Computed values

r2SCAN gives rubidium ozonide (RbO3) in P21/c a Rb RMS displacement per axis at 298 K of 0.159 Å and an O RMS displacement per axis at 298 K of 0.189 Å. r²SCAN+rVV10 gives a Pmc21 AlGaN2(010)/Im-3m W(100) junction (remark: an idealized interface; this method failed its lab check) an inverse interface capacitance 1/C_i (ions frozen) of -0.7 m²/F and a ΔEOT (frozen ions) of -0.2 Å. r2SCAN gives AuPd2Mg3Sc3 in P-62m an imaginary part of the interband dielectric function at 0.5 eV of 103, an imaginary part of the interband dielectric function at 0.75 eV of 59, an imaginary part of the interband dielectric function at 1 eV of 35, an imaginary part of the interband dielectric function at 1.25 eV of 23, an imaginary part of the interband dielectric function at 1.5 eV of 26 and an imaginary part of the interband dielectric function at 2 eV of 13. r²SCAN+rVV10 predicts that AlBN2 in Pmma has an average electron effective mass of 0.49 mₑ. r2SCAN predicts that a (001)-oriented AlPtIrTi surface in I-4m2 (terminated by half a plane of IrPt, with TiAl beneath) has a directionally averaged tensile surface stress of 0.3 N/m. r²SCAN+rVV10 gives I-42d CuBS2(101) on Immm Rb2PtS2(001) an interface separation energy of 0.364 J m-2, a minimum interfacial distance of 3.31 Å and a dipole potential step across the interface of 2.18 eV. r²SCAN shifted to the HSE06 gap predicts that AlCs2HF4 in P4/mmm has an ordinary-ray index of refraction at a wavelength of 589 nm of 1.47 and a refractive index for 589 nm light polarised parallel to the c-axis of 1.52. RPBE predicts that hexagonal Mn3Ge in P63/mmc has a spin moment at the Mn site of 2.06 Bohr magnetons. In the lab, Mn3Ge (P63/mmc) shows an ordered moment of 2 μB (hexagonal, for Mn, neutron diffraction). r2SCAN gives Tl2Li3 in R-3m an avg. Bader charge (Li) of 0.86 e and an avg. Bader charge (Tl) of -1.29 e. r²SCAN+rVV10 shifted to the HSE06 gap gives C5H4ClNO2 in P21/c a lowest photon energy with direct absorption coefficient α_dir ≥ 1 μm⁻¹ of 3.62 eV, a calculated excess of the optical onset over the energy gap of 0.59 eV, a lowest photon energy with direct absorption coefficient α_dir ≥ 10 μm⁻¹ of 3.71 eV, an α_direct at λ = 589 nm of 0.00 per μm and an ideal solar cell efficiency for a 0.5 μm thick absorber with direct absorption only of 0.7 %. r²SCAN+rVV10 with HSE06 band edges gives a P63/mmc Ti(10-11)/Ibam SiS2(010) Schottky contact (remark: this method failed a lab check: a barrier's change between two metals on one substrate) a Φ_Bn of 1.78 eV and a Φ_Bp of 2.10 eV. r2SCAN predicts that Al8Fe4Y in I4/mmm has a mean on-site interatomic force constant (IFC) for Y of 139 N/m, a mean on-site interatomic force constant (IFC) for Fe of 166 N/m and a mean on-site interatomic force constant (IFC) for Al of 129 N/m. PBEsol gives stannite GaZn2CuSe4 a lowest Γ-point phonon frequency excluding acoustic modes (imaginary reported as negative) of 65.18 cm^-1, a lattice thermal conductivity (κ_xx + κ_yy + κ_zz)/3 at 300 K of 11.07 W m-1 K-1, a κ_L perpendicular to c at 300 K of 10.92 W m-1 K-1, a lattice thermal conductivity parallel to c (300 K) of 11.37 W m-1 K-1 and a mean κ_lat of the monoisotopic crystal at T = 300 K of 11.32 W m-1 K-1. r2SCAN predicts that GaZnMg in P63mc has a r2SCAN logarithmically averaged phonon energy ħω_log of 11.5 meV, a defect-free London length λ_L with the r2SCAN functional of 32 nm, a coherence length ξ of the defect-free superconductor calculated with the r2SCAN functional of 590 nm, a relative width of the superconducting gap distribution on the Fermi surface (r2SCAN functional) of 41 % and a r2SCAN-calculated λ × mean-squared phonon energy of 137 meV². r2SCAN gives Sc5NS4 in I4/m a density of states at the Fermi energy of 0.49 per eV per atom. r²SCAN+U shifted to the HSE06 gap gives NiAs2O4 in P42/mbc an ordinary-ray index of refraction at a wavelength of 589 nm of 2.02 and a refractive index for 589 nm light polarised parallel to the c-axis of 2.11. r²SCAN shifted to the HSE06 gap predicts that CuBi5S8 in C2 has a calculated excess of the optical onset over the energy gap of 0.78 eV, a lowest photon energy with direct absorption coefficient α_dir ≥ 10 μm⁻¹ of 2.13 eV, an α_direct at λ = 589 nm of 8.9 per μm and an ideal solar cell efficiency for a 0.5 μm thick absorber with direct absorption only of 13.3 %. r2SCAN gives Mn2CuGa4 in I4/mmm a minimum copper–gallium bond distance d_min of 2.58 Å and a minimum manganese–gallium bond distance d_min of 2.58 Å. r2SCAN gives CuRuF6 in P-1 a magnetization of 0.35 T. r2SCAN predicts that spinel SnInCuS4 in Imma (T = 300 K) has a third-order anharmonic force in classically sampled thermal configurations as a percent of the harmonic force of 19, a percentage of the inverse lifetime of heat-carrying phonons due to four-phonon collisions of 10 and a percentage of κ_lat carried by phonon coherences of 5. Boltzmann transport at a constant relaxation time (r²SCAN's bands fitted to HSE06's, with spin-orbit coupling) gives Cu2BaO2 in I41/amd (temperature: 300, bands: hse06, doping: 20) a CRTA Seebeck coefficient α at an n-type carrier density of 10²⁰ cm⁻³ and 300 K of -60 μV K⁻¹, a conductivity effective mass at an electron concentration of 10²⁰ cm⁻³ and 300 K of 0.42 mₑ, an n-type N_v*K* at 300 K and a carrier density of 10²⁰ cm⁻³ of 1.1, a maximum n-type power factor at 300 K (τ = 10 fs) of 2.9 μW/(cm K²), a maximum n-type power factor along the best axis at 300 K (τ = 10 fs) of 3.7 μW/(cm K²) and an n-type PF_best/PF_worst at 300 K and the optimal doping for the best axis of 2.7. r2SCAN predicts that RhGe in P21/c has a crystallographic density D_x of 10.00 g cm⁻³, a ΔE vs. competing phases of 64 meV atom⁻¹, a crystal binding energy relative to isolated atoms of 5.15 eV atom⁻¹ and a N(E_F) of 0.11 per eV per atom. Experimentally, RhGe (Pnma) has a density of 9.7 g/cm³ (experimental, not X-ray). r²SCAN+rVV10 predicts that Bi4O4Se3 in Cm has a V/N of 19 Å³/atom. r2SCAN predicts that CuCNH2S2 in P212121 (remark: signs depend on the cell's orientation) has an ionic Pockels tensor component r41^ion of 1.14 pm/V, an ionic Pockels tensor component r52^ion of 0.66 pm/V and an ionic Pockels tensor component r63^ion of 0.21 pm/V. r²SCAN+rVV10 predicts that Mn2Ba3S6 in I4/mmm (T = 300 K) has a third-order anharmonic force in classically sampled thermal configurations as a percent of the harmonic force of 22, a percentage of the inverse lifetime of heat-carrying phonons due to four-phonon collisions of 8 and a percentage of κ_lat carried by phonon coherences of 7. PBEsol predicts that Ga5OsU in P4/mmm ((100) plane strained biaxially by +1%) has a N(E) within ~0.4 eV of E_F of 0.818 states/eV per atom, a highest spin moment of any atom of 1.639 Bohr magnetons, an energy relative to the unstrained structure of 2.843 meV atom⁻¹ and a direction-averaged in-plane stress σ_ip (positive for tension) of 2.498 GPa. r2SCAN predicts that Sn3Mg5 in Cmmm has a Sn 5s PDOS per atom integrated over occupied states of 1.8, a mean energy of the filled tin 5s states measured from the Fermi level of -7.40 eV, a Sn 5p PDOS per atom integrated over occupied states of 4.0 and a mean energy of the filled tin 5p states measured from the Fermi level of -2.52 eV. r²SCAN+rVV10 predicts that Th4GeAsS2 in P2/m has a Ge 4p PDOS per atom integrated over occupied states of 2.9, a mean energy of the filled germanium 4p states measured from the Fermi level of -2.05 eV, an As 4s PDOS per atom integrated over occupied states of 1.4, a mean energy of the filled arsenic 4s states measured from the Fermi level of -11.09 eV, an As 4p PDOS per atom integrated over occupied states of 3.6 and a mean energy of the filled arsenic 4p states measured from the Fermi level of -3.21 eV. r2SCAN gives Ga3Co7 in C2/m a density of states at the Fermi energy of 0.48 per eV per atom. r2SCAN predicts that Ca6RhPd5 in Cmmm has an imaginary part of the interband dielectric function at 0.5 eV of 85, an imaginary part of the interband dielectric function at 0.75 eV of 45, an imaginary part of the interband dielectric function at 1 eV of 41, an imaginary part of the interband dielectric function at 1.25 eV of 26, an imaginary part of the interband dielectric function at 1.5 eV of 16 and an imaginary part of the interband dielectric function at 2 eV of 7.9. r2SCAN gives AuMg5 in Cmmm an unscreened plasma frequency of 6.94 eV, an rms band velocity at the Fermi level of 11.2 ×10⁵ m/s, a figure of merit ρ_0λ of 11.8 ×10⁻¹⁶ Ω m², a plasma frequency along the direction where it is lowest of 6.48 eV, a largest intraband plasma frequency of 7.20 eV and a figure of merit ρλ along the optimal transport axis of 11.0 ×10⁻¹⁶ Ω m². r2SCAN predicts that a (10-10)-oriented Cu2Mg2Sr3P4 surface in P-3m1 (terminated by half a plane of Sr, with MgCuP2 beneath, from the bulk band edges) (remark: The ionisation energy lies outside the usual range, so it may be wrong) has a surface electron affinity (EA) of 1.2 eV.